- Ag$_8$Zn$_3$In$_2$ (#10): DFT (r2SCAN) plasma frequency 6.17 eV, rms Fermi velocity 9.64 ×10⁵ m/s, resistivity times mean free path 13.8 ×10⁻¹⁶ Ω m², lowest plasma frequency 6.07 eV, highest plasma frequency 6.35 eV, resistivity times mean free path along best axis 12.7 ×10⁻¹⁶ Ω m²
- Ni$_5$Rh$_4$Cu (#12): DFT (r2SCAN) plasma frequency 4.89 eV, rms Fermi velocity 3.31 ×10⁵ m/s, resistivity times mean free path 8.84 ×10⁻¹⁶ Ω m², lowest plasma frequency 4.34 eV, highest plasma frequency 5.21 eV, resistivity times mean free path along best axis 8.18 ×10⁻¹⁶ Ω m²
- YZrRhCu (F-43m): DFT (r2SCAN) plasma frequency 4.71 eV, rms Fermi velocity 4.61 ×10⁵ m/s, resistivity times mean free path 10.6 ×10⁻¹⁶ Ω m²
- Hf$_2$Co$_2$Ga (#71): DFT (r2SCAN) plasma frequency 3.87 eV, rms Fermi velocity 3.98 ×10⁵ m/s, resistivity times mean free path 14.4 ×10⁻¹⁶ Ω m², lowest plasma frequency 2.77 eV, highest plasma frequency 4.60 eV, resistivity times mean free path along best axis 10.7 ×10⁻¹⁶ Ω m²